Simulation summary

Q: What does r2SCAN meta-GGA give for Co7Ni2 (space group P-31m, #162)?
A: The volume of the conventional unit cell (9 atoms) is 96.21 Å³.

Task: estimate the GGA-PBEsol result for MgZn2Se2Te (space group Cm, #8).
Answer: cell volume V (Z = 2) 306.1 Å³ and volume per atom 25.51 Å³

Q: What does PET-OMAD-S (machine-learned potential) give for AgCu2Cl3 (space group I-4m2, #119)?
A: The unit-cell volume is 245.9 Å³ and the number of atoms in the cell is 12.

Q: What does r2SCAN meta-GGA give for Sm2BeGa2O7 (space group P-421m, #113)?
A: The conventional cell volume (24 atoms) is 298.3 Å³ and the volume per atom is 12.43 Å³.

Task: estimate the r²SCAN+D3(BJ) result for YScCu2 (space group P4/mmm, #123).
Answer: cell volume (Z = 1) 73.57 Å³ and volume per atom 18.39 Å³

Task: estimate the r²SCAN+rVV10 result for Ag3VTe4 (space group P-43m).
Answer: unit cell volume (8 atoms) 252.0 Å³

Q: What does r2SCAN meta-GGA give for Rb2InAuH6 (space group I4/mmm, #139)?
A: The volume of the unit cell (Z = 2) is 297.1 Å³.

Task: estimate the GGA-PBEsol result for LuMoO4Cl (space group P-1, #2).
Answer: cell volume (Z = 2) 231.9 Å³

Q: What does r2SCAN meta-GGA give for Li3Cu3N2 (space group R32, #155)?
A: The volume of the unit cell (hexagonal axes, 24 atoms) is 323.3 Å³ and the volume per atom is 13.47 Å³.

Task: estimate the GGA-PBEsol result for LaPd2Si2 (space group I4/mmm, #139).
Answer: cell volume V 178.3 Å³, number of formula units Z 2 and volume per atom 17.83 Å³

Task: estimate the rev-vdW-DF2 result for Pb3MgSnTe5 (space group R3m, #160).
Answer: volume of the unit cell (hexagonal axes, Z = 3) 1013 Å³

Q: What does SevenNet-l3i5 (machine-learned potential) give for FeCoPt (space group P-6m2, #187)?
A: The unit cell volume is 38.03 Å³, the number of atoms in the cell is 3 and the volume per atom is 12.68 Å³.

Task: estimate the HSE06 hybrid DFT result for Co4Fe3Ni (space group P-4m2).
Answer: unit cell volume (Z = 1) 93.86 Å³

Task: estimate the r2SCAN meta-GGA result for LaNiRuSn2 (space group P4/nmm, #129).
Answer: cell volume V 210.3 Å³, number of atoms in the cell 10 and volume per atom 21.03 Å³

Task: estimate the r2SCAN meta-GGA result for VWGe (space group P-62m, #189).
Answer: cell volume 132.5 Å³ and number of atoms in the cell 9

Task: estimate the r²SCAN+rVV10 result for Cs2AgAuCl6 (space group C2221, #20).
Answer: unit cell volume 1209 Å³, number of formula units Z 4 and volume per atom 30.23 Å³